[LDA] ZnNa2Ge2Se6 (I4/mcm): volume of the conventional unit cell (Z = 4) = 1052 Å³
[BLYP] CoLaH6 (R-3m): volume of the conventional unit cell (hexagonal axes) = 214.7 Å³, number of formula units Z = 3, volume per atom = 8.947 Å³
[MACE-MPA-0 (machine-learned potential)] K2ZnZrO4 (F-43m): volume of the conventional unit cell (Z = 4) = 728.9 Å³, volume per atom = 22.78 Å³
[r2SCAN+rVV10] ScPrSi (I4/mmm): volume of the conventional unit cell = 296.2 Å³, number of formula units Z = 4
[LDA] Cu2BaSe2 (I4/mmm): volume of the conventional unit cell = 200.8 Å³, number of atoms in the cell = 10, volume per atom = 20.08 Å³
[r2SCAN+rVV10] Bi6PtBa2 (P-3m1): volume of the conventional unit cell = 287.4 Å³, number of formula units Z = 1
[r²SCAN] Li5TiP3 (Imm2): volume of the conventional unit cell (Z = 2) = 301.7 Å³
[r²SCAN] Cs2Tl3NpO6 (C2/m): volume of the conventional unit cell = 537.6 Å³, number of formula units Z = 2
[r²SCAN] KSnBi (Imm2): volume of the conventional unit cell (12 atoms) = 448.9 Å³, volume per atom = 37.41 Å³
[r2SCAN+rVV10] Co2TaP2 (P-3m1): volume of the conventional unit cell = 64.36 Å³, number of formula units Z = 1
[rigid-ion Morse (force field)] normal spinel TiMg2O4 (Fd-3m): volume of the conventional unit cell (Z = 8) = 605.4 Å³
[r²SCAN] SrCaAuSb (F-43m): volume of the conventional unit cell = 455.6 Å³, number of atoms in the cell = 16, volume per atom = 28.47 Å³
[r²SCAN] SnC3O8 (C2): volume of the conventional unit cell = 225.4 Å³, number of atoms in the cell = 24, volume per atom = 9.390 Å³
[PET-OMat-S (machine-learned potential)] Sb2GaP2As (P3m1): volume of the conventional unit cell = 180.0 Å³, number of formula units Z = 1
[r2SCAN+rVV10] K2NaAu3Bi2 (R3m): volume of the conventional unit cell (hexagonal axes, Z = 3) = 679.4 Å³, volume per atom = 28.31 Å³
[HSE] wurtzite-stannite ZnCu2GeS4 (Pmn2_1): volume of the conventional unit cell = 302.9 Å³, number of formula units Z = 2